Calculated properties

With HSE06 hybrid DFT, we obtain for CdHg4MgS6 (Cm) (-1.6% uniaxial strain along [100]) a largest S–ligand distance in the first coordination shell of 2.570 Å and an average Poisson strain of 0.560 %.
With HSE06 hybrid DFT, we obtain for Cs3S2Se2Ta (Fmm2) a largest S–ligand distance in the first coordination shell of 2.252 Å.